Calculations on Nb1 O4 Ta1 (Cmmm, No. 65) with SevenNet-0 (machine-learned potential) yield a unit cell volume of 145.7 Å³, a number of formula units Z of 2 and a volume per atom of 12.14 Å³.